Simulation summary

| Formula | Space group | Case | Method | Remark | Total (electronic + ionic) dielectric constant | measured |
|---|---|---|---|---|---|---|
| cubic NaSrCoH6 | F-43m, #216 | - | DFT (r2SCAN) | - | 8.0 | - |
| AlB2N2P | I-4m2 | - | DFT (PBEsol) | doubtful | 11.3 | - |
| CdPtF6 | R-3 | on the lattice of ZnPtF6 | DFT (PBE) | - | 5.6 | - |
| PbI2 | Fd-3m | - | r2SCAN+rVV10 | - | 14.5 | PbI2 (P-3m1): static permittivity 20.8 |
| orthorhombic BiOBr | Pnma, #62 | +2.25% biaxial strain in the (001) plane | DFT (PBEsol) | - | 28.5 | - |
| Bi2(IO3)3(IO4) | P212121 | - | DFT (r2SCAN) | - | 24.7 | - |
| NaNbS2 | P63/mmc | - | DFT (PBEsol) | - | 13.2 | - |
| trigonal CdZnSe2 | P3m1, #156 | - | DFT (PBE) | doubtful | 11.7 | - |